First-principles data

With r2SCAN, we obtain for CaPd2Si2 [I4/mmm] a percent change of axes for 1 percent of volume (a) of 0.39 and a percent change of axes for 1 percent of volume (c) of 0.22.
Calculations on Nb2Ba2O7 [Cmc21, #36] with r2SCAN yield a percent change of axes for 1 percent of volume (a) of -0.14, a percent change of axes for 1 percent of volume (b) of 0.51 and a percent change of axes for 1 percent of volume (c) of 0.64.